DFT results

Formula  Space group  Theory  Remark  Total magnetic moment [μB per formula unit]
tetragonal Si2O3Br2  I4_1, tetragonal  r²SCAN+rVV10  -  0.00
monoclinic Tb4O4(O2)Cl2  C2/m, monoclinic  DFT-HSE06  4f moments left out  0.00
monoclinic SrCoNiF7  C2, monoclinic  DFT-r2SCAN  -  0.00
tetragonal LaCd11  I4_1/amd, tetragonal  DFT-r2SCAN  -  0.00
Pt6Ni5P  Immm  DFT-HSE06  -  6.98
orthorhombic BaAl4Se7  Pmn2_1, orthorhombic  DFT-r2SCAN  -  0.00
rhombohedral CoAl4  R-3m, rhombohedral  PW91  another spin order may be lower  0.57
paramontroseite VO2  -  PBEsol+U  -  1.00